Simulation summary

- orthorhombic Ca2Li3SbO6 (#70): r2SCAN magnetic moment 0.00 μB per formula unit
- monoclinic TlSO3F (#11): rev-vdW-DF2 magnetic moment 0.00 μB per formula unit